Simulation summary

Compound & Symmetry & Functional & Result \\
\hline
PbCu3O2Se2 & No. 42 & hybrid DFT (HSE06) & unit cell volume (Z = 4) 630.1 Å³ \\
WNbSi2 & No. 99 & hybrid DFT (HSE06) & unit cell volume (4 atoms) 58.55 Å³ \\
Ge2SiC & No. 115 & GFN1-xTB (tight binding) & unit cell volume (Z = 1) 71.83 Å³; volume per atom 17.96 Å³ \\
Ag2Ga2SeS3 & No. 5 & DFT (PBEsol) & unit cell volume 347.2 Å³; number of formula units Z 2 \\
Sr2Bi2O5 & No. 14 & DFT (PBE) & unit cell volume (18 atoms) 323.3 Å³ \\
Tl2Nb3Br9 & No. 12 & HSEsol & unit cell volume (56 atoms) 1631 Å³ \\
KLaTi2O6 & No. 25 & DFT (PBE) & unit cell volume 122.8 Å³; number of formula units Z 1 \\
orthorhombic NiGe & No. 62 & DFT-LDA & unit cell volume 101.3 Å³; number of atoms in the cell 8; volume per atom 12.66 Å³ \\
WOBr2I2 & C2/m & vdW-DF-cx & unit cell volume (12 atoms) 338.8 Å³ \\
CaScSe2 & No. 123 & DFT (r2SCAN) & unit cell volume 91.92 Å³; number of atoms in the cell 4; volume per atom 22.98 Å³ \\
Cu7Zn4S8 & Cm & DFT (r2SCAN) & unit cell volume (Z = 2) 656.3 Å³ \\
Ti4Co4SbAs3 & No. 215 & MACE-MPA-0+D3(BJ) (machine-learned potential) & unit cell volume 181.1 Å³; number of formula units Z 1; volume per atom 15.09 Å³ \\